LiGdP4O12 in C2/c / r²SCAN and HSE06 / centre of the most intense infrared absorption band 1032 1/cm / band strength A of the most intense IR absorption 2820 km/mol / total infrared intensity 13557 km/mol / ω_LO,max 1338 1/cm